- Cu3Cs6Cl10 in #69: r2SCAN+rVV10 (remark: the magnetic order is undecided) largest atomic magnetic moment 0.39 Bohr magnetons, net magnetization 0.02 T, FM stabilisation energy against the most favourable competing order 0.0 meV per magnetic atom
- CsRbBr6 in I422, gap: HSE06, wavelength: 589, thickness: 500: r2SCAN with spin-orbit coupling, by independent particles and with the shift to HSE06's gap, at long wavelengths index of refraction n(λ → ∞) at the independent-particle level with spin-orbit effects 2.10, Δn(ω→0) (IPA+SOC) 0.741
- Li8Sr2Cu3N5 in Cmmm: r²SCAN magnetic moment per atom 0.00 μB per atom
- MoTa3C2 in #156: GGA-PBEsol min. optical phonon freq. at Γ (imag. as negative) 74.93 1/cm, phonon resistivity ρ_ph perpendicular to c at T = 300 K 18.02 μΩ·cm, c-axis ρ_e-ph at 300 K 15.17 μΩ·cm, electron-phonon interaction constant lambda 0.275, mean free path l_e of conduction electrons at 300 K 10.99 nm